A chlorine substitutional on oxygen (Cl_O) in BaRu2O6 (barium ruthenium oxide) (P-31m, No. 162) (16.7% Cl doping) was studied in hybrid DFT (HSE06) (remark: doubtful: the average over energy may be far from the value at the Fermi level itself, and can even change the other way), where its N(E) within ~0.4 eV of EF equals 0.285 states/eV per atom.

Sc3FeS6 (scandium iron sulfide) (R-3, No. 148) was studied in optB88-vdW, where its N(E) within ~0.4 eV of EF equals 0.453 states/eV per atom, its spin polarization near the Fermi level equals -55.98 % and its largest atomic spin magnetic moment equals 3.515 μ_B.

V3Cr intermetallic (P4/mmm, No. 123) was studied in vdW-DF3-opt2, where its N(E) within ~0.4 eV of EF equals 1.382 states/eV per atom.

Within DFT (PBEsol), substitutional iridium (Ir_Ti) in α-Ti (1 in every 36 substituted) is found to have a N(E) within ~0.4 eV of EF of 1.330 states/eV per atom.